DFT results

| compound | symmetry | functional | remark | result |
|---|---|---|---|---|
| Ag2Ba8Rh | C2/m | r2SCAN+rVV10 | - | unit cell volume (22 atoms) 1089 Å³ |
| Hf3PtS7Se | P3m1 | rev-vdW-DF2 | - | unit cell volume (Z = 1) 257.2 Å³ |
| Cl4Rb2Zn | Pnma | r2SCAN+rVV10 | - | unit cell volume (28 atoms) 819.0 Å³ |
| FeNiTe2 | P-3m1 | LDA | - | unit cell volume (4 atoms) 68.41 Å³ |
| Zn4Se3Te | Cm | SevenNet-0 (machine-learned potential) | - | unit cell volume 401.7 Å³; number of formula units Z 2 |
| SrHOI | Pnma | r²SCAN | - | unit cell volume (16 atoms) 357.5 Å³ |
| SeTeZn2 | P2 | Stillinger-Weber (force field) | doubtful: it relaxed to a cell whose proportions differ from the given one's by over 8% | unit cell volume 291.2 Å³; number of atoms in the cell 12 |
| O2Si | C2221 | BKS (force field) | - | unit cell volume 355.4 Å³; number of atoms in the cell 24 |
| O4Ti2V | Fdd2 | r2SCAN+U | - | unit cell volume (Z = 8) 594.7 Å³; volume per atom 10.62 Å³ |
| FNaO4SZn | C2/c | r²SCAN | - | unit cell volume (32 atoms) 369.9 Å³ |
| Cs2IBr | P4/mmm | SevenNet-0 (machine-learned potential) | - | unit cell volume (4 atoms) 189.6 Å³ |
| C8GeSi7 | P3m1 | r²SCAN | - | unit cell volume 168.3 Å³; number of atoms in the cell 16; volume per atom 10.52 Å³ |
| Ge2IrMn | P6/mmm | MACE-MPA-0 (machine-learned potential) | - | unit cell volume (Z = 3) 195.2 Å³; volume per atom 16.27 Å³ |
| CGeSiSn | Cm | SevenNet-0 (machine-learned potential) | - | unit cell volume (Z = 6) 442.0 Å³ |
| Al3GaMn4Nb4Ni4 | P-43m | r²SCAN | - | unit cell volume 210.6 Å³; number of formula units Z 1; volume per atom 13.16 Å³ |
| Li4SSe3 | P3m1 | MACE-MPA-0 (machine-learned potential) | - | unit cell volume 152.5 Å³; number of formula units Z 1; volume per atom 19.06 Å³ |
| N2Ta | C2/m | r²SCAN | - | unit cell volume (156 atoms) 2134 Å³ |
| Al4CuRu | P4/mmm | PBE | - | unit cell volume 101.0 Å³; number of formula units Z 1 |
| F3Sb | Fm-3m | PET-OMAD-S (machine-learned potential) | - | unit cell volume (16 atoms) 175.9 Å³; volume per atom 10.99 Å³ |
| Cl5Li2Lu | I4/m | SevenNet-l3i5 (machine-learned potential) | - | unit cell volume 387.5 Å³; number of formula units Z 2; volume per atom 24.22 Å³ |
| Cu2Sb-type Mn2Sb | - | r2SCAN+D3 | D3 may have made this false | unit cell volume (6 atoms) 114.2 Å³; volume per atom 19.04 Å³ |
| AlGaSr | P-6m2 | r²SCAN | - | unit cell volume 80.34 Å³; number of formula units Z 1; volume per atom 26.78 Å³ |
| SZn | P63mc | PBEsol | - | unit cell volume (28 atoms) 537.5 Å³ |
| cubic N4Si3 | - | PBEsol | - | unit cell volume 463.7 Å³; number of atoms in the cell 56 |